- EuHg (space group Pm-3m): DFT-r2SCAN (remark: metallic, and in good metals electrons carry most of the heat) K/μ 1.85, speed of longitudinal sound waves 2.65 km s⁻¹, transverse sound velocity 1.48 km s⁻¹, mean sound speed 1.65 km s⁻¹, Debye temperature θD 161 K, minimal lattice thermal conductivity (k_min) 0.33 W/mK